Calculated properties

## monoclinic Ni2GeTe3 (P21)
r2SCAN+rVV10 results
unit-cell volume: 239.0 Å³
number of formula units Z: 2
volume per atom: 19.92 Å³

## hexagonal Sc4GaC2Bi (P-6m2)
DFT (LDA) results
unit-cell volume: 136.7 Å³
number of formula units Z: 1

## tetragonal MnTl2SiSe4 (I-42m)
hybrid DFT (HSE06) results
remark: not the ground state
unit-cell volume: 435.3 Å³
number of atoms in the cell: 16

## monoclinic Tl3Li2NaBr6 (C2/m)
r2SCAN+rVV10 results
unit-cell volume: 677.3 Å³
number of formula units Z: 2
volume per atom: 28.22 Å³